[PBE] LaScSi [No. 129]: volume of the unit cell = 152.2 Å³, number of formula units Z = 2